{"compound": "Hf2(CN2)N2", "space_group": "P-3m1", "method": "HSE06", "volume of the conventional unit cell [Å³]": 86.17, "number of atoms in the cell": 7}
{"compound": "MgHgTe2", "space_group": "R3m", "method": "r2SCAN", "conventional cell volume (hexagonal axes) [Å³]": 415.3, "number of formula units Z": 3}
{"compound": "Sr2Sc2CuAgTe6", "space_group": "Amm2", "method": "r2SCAN", "conventional cell volume [Å³]": 691.8, "number of atoms in the cell": 24, "volume per atom [Å³]": 28.83}
{"compound": "Sc3Pd2Zn", "space_group": "P4/mmm", "method": "vdW-DF3-opt1", "cell volume [Å³]": 105.5, "number of atoms in the cell": 6, "volume per atom [Å³]": 17.58}
{"compound": "La2Pt4GaSi3", "space_group": "P-4m2", "method": "r2SCAN", "cell volume V [Å³]": 185.7, "number of atoms in the cell": 10, "volume per atom [Å³]": 18.57}
{"compound": "CsRb2Pa3S8", "space_group": "Cm", "method": "r2SCAN+rVV10", "cell volume (Z = 2) [Å³]": 941.9}
{"compound": "Mn3FeCo4", "space_group": "I4/mmm", "method": "MACE-MPA-0 (machine-learned potential)", "cell volume [Å³]": 178.3, "number of formula units Z": 2}
{"compound": "V2MoO8", "space_group": "C2/m", "method": "r2SCAN", "cell volume V (22 atoms) [Å³]": 274.6, "volume per atom [Å³]": 12.48}
{"compound": "InGaAlBP4", "space_group": "I-4", "method": "LDA", "cell volume (Z = 2) [Å³]": 294.9}
{"compound": "UW4C4", "space_group": "P4/m", "method": "r2SCAN", "unit-cell volume (18 atoms) [Å³]": 221.0}
{"compound": "NaLa2CoZnB", "space_group": "P4/nmm", "method": "r2SCAN+rVV10", "unit cell volume (12 atoms) [Å³]": 280.4}
{"compound": "Cs4H4Se3SO16", "space_group": "P1", "method": "PBE", "unit-cell volume [Å³]": 536.1, "number of formula units Z": 1}
{"compound": "Pt2Ag3", "space_group": "R-3m", "method": "HISS", "unit cell volume (hexagonal axes, 15 atoms) [Å³]": 243.0}
{"compound": "CrCu2Pd", "space_group": "Fm-3m", "method": "r2SCAN", "remark": "not the ground state", "cell volume V [Å³]": 215.7, "number of atoms in the cell": 16, "volume per atom [Å³]": 13.48}
{"compound": "ordered In0.8Ga0.2P0.8Sb0.2", "space_group": "Imm2", "method": "r2SCAN", "volume of the conventional unit cell [Å³]": 523.6, "number of atoms in the cell": 20}
{"compound": "hausmannite (manganese(II,III) oxide)", "method": "HSEsol", "volume of the unit cell [Å³]": 304.9, "number of formula units Z": 4}
{"compound": "AlB5N6", "space_group": "P3m1", "method": "GFN1-xTB (tight binding)", "unit cell volume (Z = 1) [Å³]": 81.15}
{"compound": "Ta6AlGaP", "space_group": "P-6", "method": "r2SCAN", "unit cell volume (Z = 1) [Å³]": 149.4}
{"compound": "Mg2Mn5GeC2", "space_group": "P4/mbm", "method": "PBE", "cell volume (20 atoms) [Å³]": 227.8}
{"compound": "AgIn2AsS2", "space_group": "I-4m2", "method": "PET-MAD-S 1.6+D3(BJ) (machine-learned potential)", "unit-cell volume (12 atoms) [Å³]": 305.1, "volume per atom [Å³]": 25.43}
{"compound": "copper(II) sulfide", "space_group": "F-43m", "method": "r2SCAN", "unit cell volume (Z = 4) [Å³]": 137.8}
{"compound": "ZrWTe8", "space_group": "P422", "method": "MACE-MPA-0 (machine-learned potential)", "cell volume V [Å³]": 302.1, "number of formula units Z": 1}
{"compound": "Ti2AuC MAX phase", "method": "PBEsol", "cell volume V (Z = 2) [Å³]": 108.0}
{"compound": "Ba4AgAs", "space_group": "P2/m", "method": "HSE06+D3(BJ)", "cell volume V [Å³]": 289.6, "number of formula units Z": 1}